compound, symmetry, method, maximum spin moment within an atomic sphere [μ_B]
CrSc2Tl3S6, C2/m, r2SCAN, 2.80
Mn3O4F2, P-1, r2SCAN+U, 3.40
Zr2Cr2Ge2C, C2/m, r2SCAN, 1.72
CrAu4Zn3, R-3m, r2SCAN, 3.72